Computed values

We ran PBEsol+DMFT on V4Ga2CN [P-3m1] and found that its electronic heat capacity coefficient γ is 14.600 mJ/(mol K²).